Compound; Space group; Functional; Result
Ta2VN3; P-6; r2SCAN; cell volume (6 atoms) 64.30 Å³
hexagonal tantalum disilicide; -; rVV10; "cell volume 133.7 Å³; number of formula units Z 3"
monoclinic La2Lu2N3F3; #6; SevenNet-l3i5+D3(BJ) (machine-learned potential); "cell volume (10 atoms) 155.3 Å³; volume per atom 15.53 Å³"
monoclinic CuAg2Sn4; #12; r2SCAN; "cell volume 309.5 Å³; number of atoms in the cell 14"
Cu2CdIn2Se5; Cm; r2SCAN; cell volume (20 atoms) 508.0 Å³
triclinic Mg8Al8SbO8N7; #1; r2SCAN; "cell volume 380.5 Å³; number of atoms in the cell 32"
hexagonal IrSn; #191; PBE; "cell volume 121.9 Å³; number of atoms in the cell 6"
cubic silicon diphosphide; -; OFR2; "cell volume 187.3 Å³; number of formula units Z 4"
trigonal GaAlN2; #156; PBE+D3; cell volume (4 atoms) 44.32 Å³
needle-like strontium hafnium selenide; -; r2SCAN+rVV10; "cell volume 509.0 Å³; number of atoms in the cell 20"
trigonal Cr2V3Se6; #162; r2SCAN; "cell volume 211.1 Å³; number of formula units Z 1"
monoclinic La4Mg3Rh2; #10; r2SCAN; "cell volume 251.3 Å³; number of atoms in the cell 9; volume per atom 27.92 Å³"
trigonal V2ZrS4Te2; #164; rev-vdW-DF2; "cell volume 194.3 Å³; number of atoms in the cell 9"
tetragonal BaSr3Ca12; #123; r2SCAN; "cell volume 750.2 Å³; number of formula units Z 1; volume per atom 46.89 Å³"
cubic Ti4GeC3; #215; MACE-MPA-0 (machine-learned potential); "cell volume 121.8 Å³; number of atoms in the cell 8"
orthorhombic WNb2ReS8; #25; rev-vdW-DF2; "cell volume 220.0 Å³; number of atoms in the cell 12"
tetragonal Cs2SnGeI6; #87; r2SCAN+rVV10; "cell volume 869.6 Å³; number of formula units Z 2"
cubic CaCu3Si4O12; #204; r2SCAN; cell volume (40 atoms) 334.0 Å³
orthorhombic InAl3AsBi3; #38; PBEsol; "cell volume 494.7 Å³; number of atoms in the cell 16; volume per atom 30.92 Å³"
cubic TiRh8Cu3Sn4; #221; r2SCAN; "cell volume 237.3 Å³; number of formula units Z 1"
monoclinic Li3InMn2O6; #12; PBE+U; "cell volume 245.3 Å³; number of atoms in the cell 24"
monoclinic hafnium germanate; #13; MACE-MPA-0 (machine-learned potential); "cell volume 149.3 Å³; number of formula units Z 2"
KLi2AsSe4; I-42m; r2SCAN+rVV10; "cell volume 403.4 Å³; number of atoms in the cell 16"
Sc2S3; Fddd; PBEsol; "cell volume 1645 Å³; number of formula units Z 16"